Calculated properties

crystal  space group  functional  result
KMnSb  #129  r²SCAN+rVV10  elastic constant C11 65.5 GPa; elastic constant C12 6.2 GPa; elastic constant C13 17.5 GPa; elastic constant C33 42.4 GPa; elastic constant C44 11.9 GPa; elastic constant C66 23.9 GPa
Na3Al(PO4)2  #12  r²SCAN  elastic constant C44 29.1 GPa; elastic constant C55 52.5 GPa; elastic constant C66 66.0 GPa; elastic constant C15 2.7 GPa; elastic constant C25 13.9 GPa; elastic constant C35 7.6 GPa
Y2ZrRh2  #71  r²SCAN  elastic constant C44 23.7 GPa; elastic constant C55 38.8 GPa; elastic constant C66 33.8 GPa
Bi4Te3Se3  #8  r²SCAN+rVV10  elastic constant C11 32.4 GPa; elastic constant C12 15.8 GPa; elastic constant C13 19.8 GPa; elastic constant C22 77.9 GPa; elastic constant C23 22.6 GPa; elastic constant C33 72.0 GPa
K3GaTe3  #14  r²SCAN+rVV10  elastic constant C44 5.0 GPa; elastic constant C55 10.0 GPa; elastic constant C66 2.9 GPa; elastic constant C15 3.2 GPa; elastic constant C25 -3.7 GPa; elastic constant C35 2.9 GPa
NbRu2Au  #123  r²SCAN  elastic constant C11 419 GPa; elastic constant C12 158 GPa; elastic constant C13 210 GPa; elastic constant C33 381 GPa; elastic constant C44 194 GPa; elastic constant C66 171 GPa
Mg5Sn3  #65  r²SCAN  elastic constant C44 2.8 GPa; elastic constant C55 23.8 GPa; elastic constant C66 9.0 GPa
BaNd2PdO5  #127  r²SCAN  elastic constant C11 205 GPa; elastic constant C12 106 GPa; elastic constant C13 83.6 GPa; elastic constant C33 255 GPa; elastic constant C44 51.3 GPa; elastic constant C66 76.1 GPa